HSE06 run on SnTiNbS6 in P3m1 finished: density of states within about 0.2 eV of the Fermi energy = 0.205 states/eV per atom
LDA run on Hf6Ga2C in P4/mmm, on the lattice of Ti6Ga2C finished: density of states within about 0.2 eV of the Fermi energy = 0.610 states/eV per atom
WC run on GaTa2C MAX phase finished: density of states within about 0.2 eV of the Fermi energy = 0.385 states/eV per atom
PBEsol run on PdUSb2 in P4/nmm (remark: not the ground state) finished: density of states within about 0.2 eV of the Fermi energy = 2.037 states/eV per atom, spin polarization near the Fermi level = 77.89 %, maximum local spin moment = 1.677 Bohr magnetons
PBEsol run on GaFe4Ti3 in P4/mmm, +3% (001) biaxial strain (remark: doubtful) finished: density of states within about 0.2 eV of the Fermi energy = 0.698 states/eV per atom
r2SCAN-L run on Hf2TaB6 in P6/mmm finished: density of states within about 0.2 eV of the Fermi energy = 0.195 states/eV per atom
HSE06 run on (110)-oriented Rh2TaHf3 surface in P4/mmm, slab thickness = 6.9 Å finished: density of states within about 0.2 eV of the Fermi energy = 0.526 states/eV per atom
BEEF-vdW run on OsOCl2 in Immm, atomically thin sheet, 1-layer finished: density of states within about 0.2 eV of the Fermi energy = 0.225 states/eV per atom
rVV10 run on In3Se4 in R-3m, at 4 GPa finished: density of states within about 0.2 eV of the Fermi energy = 0.182 states/eV per atom
revTPSS run on GaFe2Ge in Fm-3m finished: density of states within about 0.2 eV of the Fermi energy = 0.873 states/eV per atom, average band velocity magnitude at E_F = 3.031 10⁵ m/s
PBEsol run on ordered Sb0.5P0.5As2Al2 in Imm2 finished: density of states within about 0.2 eV of the Fermi energy = 0.264 states/eV per atom
r2SCAN run on Sc2Mn4SiGeC2 in Amm2, +6.75% shear strain between [100] and [001] finished: density of states within about 0.2 eV of the Fermi energy = 0.417 states/eV per atom, spin polarization near the Fermi level = -12.23 %, maximum local spin moment = 1.927 Bohr magnetons, strain-induced change in total energy = 13.77 meV per atom, shear stress = 4.971 GPa